First-principles data

crystal & space group & system & theory & remark & result \\
\hline
Al2SbAs & I-42d & interstitial Sb & r²SCAN+rVV10 with HSE06 band edges & further charges may be stable & (+3/+1) charge transition level above the VBM 0.26 eV; (+3/+1) charge transition level below the CBM 1.57 eV \\
Cd$_{4}$OS$_{3}$ & Pmn2$_{1}$ & $\mathrm{O_{i}}$ defect & hybrid DFT (HSE06) & - & (+1/0) charge transition level above the VBM 0.91 eV; (+1/0) charge transition level below the CBM 0.86 eV \\
a-Zr$_{33.33}$O$_{66.67}$ (at.%) & - & $\mathrm{As_{Zr}}$ defect, site-averaged & DFT (r2SCAN) & the same calculation in HSE06 failed its lab check; a learned potential made the glass & (+1/0) charge transition level above the VBM 2.50 eV; (0/-1) charge transition level above the VBM 1.29 eV; (+1/-1) charge transition level above the VBM 1.89 eV \\
baddeleyite-type hafnium oxide & - & ($\mathrm{N_{O}}$–$\mathrm{Si_{Hf}}$) defect complex & DFT (r2SCAN) & N_O–Si_Hf(+4) has rearranged away from the named sites & (+4/+3) charge transition level above the VBM 0.26 eV \\
α-calcium silicon nitride & - & $\mathrm{H_{i}}$ defect & r²SCAN with HSE06 band edges & - & (+1/-1) charge transition level above the VBM 2.80 eV; (+1/-1) charge transition level below the CBM 1.95 eV \\
SrGeTeO$_{6}$ & P312 & $\mathrm{v_{O}}$ defect & DD-RSH-CAM & further charges may be stable & (+2/+1) charge transition level above the VBM 3.71 eV; (+2/+1) charge transition level below the CBM 3.47 eV; (+1/0) charge transition level above the VBM 4.00 eV; (+1/0) charge transition level below the CBM 3.18 eV \\
C-type yttrium oxide & - & $\mathrm{Zn_{Y}}$ defect & PBE0 & the host may rearrange around Zn_Y(+1); the host may rearrange around Zn_Y(+2) & (+2/+1) charge transition level above the VBM 0.59 eV \\
high-temperature clinoenstatite (magnesium metasilicate) & C2/c & $\mathrm{Al_{Mg}}$ defect, 4e site (0, 0.1, 0.25) & r²SCAN with HSE06 band edges & - & (+1/-1) charge transition level above the VBM 5.75 eV; (+1/-1) charge transition level below the CBM 0.83 eV \\
cuprite cuprous oxide & - & ($\mathrm{H_{i}}$–$\mathrm{H_{i}}$) defect complex & DFT (r2SCAN) & the host may rearrange around H_i–H_i(-2) & (0/-2) charge transition level above the VBM 0.91 eV \\
Bi$_{25}$GaO$_{39}$ & P1 & $\mathrm{H_{i}}$ defect & hybrid DFT (HSE06) & - & (+1/-1) charge transition level above the VBM 2.85 eV; (+1/-1) charge transition level below the CBM 0.57 eV \\
Hf2N2S & Immm & N vacancy & DD-RSH-CAM & - & (0/-1) charge transition level above the VBM 3.18 eV; (0/-1) charge transition level below the CBM 0.35 eV; (-1/-2) charge transition level above the VBM 3.33 eV; (-1/-2) charge transition level below the CBM 0.19 eV; (-2/-3) charge transition level above the VBM 3.48 eV; (-2/-3) charge transition level below the CBM 0.04 eV \\
CsErCdTe$_{3}$ & Cmcm & $\mathrm{v_{Cs}}$ defect & DD-RSH-CAM & 4f levels left out & (0/-1) charge transition level above the VBM 0.05 eV; (0/-1) charge transition level below the CBM 2.51 eV \\
gallium nitride & - & ($\mathrm{Ca_{Ga}}$–$\mathrm{F_{i}}$) defect complex & hybrid DFT (HSE06) & Ca_Ga–F_i(0) can rearrange into a lower defect; Ca_Ga–F_i can rearrange into a lower defect & (0/-1) charge transition level above the VBM 0.84 eV; (0/-1) charge transition level below the CBM 2.35 eV \\
Ca$_{2}$VO$_{4}$Cl & Pbcm & $\mathrm{Va_{V}}$ defect & hybrid DFT (HSE06) & further charges may be stable & (+2/+1) charge transition level above the VBM 1.05 eV; (+2/+1) charge transition level below the CBM 3.88 eV; (+1/0) charge transition level above the VBM 2.31 eV; (+1/0) charge transition level below the CBM 2.62 eV; (0/-1) charge transition level above the VBM 2.89 eV; (0/-1) charge transition level below the CBM 2.04 eV \\
orthorhombic magnesium germanium nitride & - & $\mathrm{v_{N}}$ defect, 4a site at (0.1, 0.14, 0.41) & hybrid DFT (HSE06) & - & (+3/+2) charge transition level above the VBM 0.50 eV; (+3/+2) charge transition level below the CBM 3.64 eV; (+2/+1) charge transition level above the VBM 0.50 eV; (+2/+1) charge transition level below the CBM 3.64 eV; (+1/0) charge transition level above the VBM 2.81 eV; (+1/0) charge transition level below the CBM 1.33 eV \\
SrLaSbTe & R3m & $\mathrm{v_{Te}}$ defect & r²SCAN+rVV10 with HSE06 band edges & further charges may be stable & (+2/+1) charge transition level above the VBM 0.44 eV; (+2/+1) charge transition level below the CBM 0.47 eV \\